First-principles data

crystal  symmetry  theory  result
Mg3Cu2Al  Fd-3m  r²SCAN  magnitude of the Cu quadrupole coupling constant 5.23 MHz; highest-frequency Cu NQR line 2.62 MHz; principal EFG component Vzz at the Al site -2.65 ×10²¹ V/m²; ηQ(Al) 0.00; magnitude of the Al quadrupole coupling constant 9.39 MHz; highest-frequency Al NQR line 2.82 MHz
GdMgGa  P-62m  r²SCAN  magnitude of the Mg quadrupole coupling constant 1.88 MHz; highest-frequency Mg NQR line 0.528 MHz
intermetallic CaZn4Ga3  P4/mmm  r²SCAN  magnitude of the Zn quadrupole coupling constant 2.96 MHz; highest-frequency Zn NQR line 0.818 MHz
La2YCoIn  P4/mmm  r²SCAN  magnitude of the In quadrupole coupling constant 18.3 MHz; highest-frequency In NQR line 3.05 MHz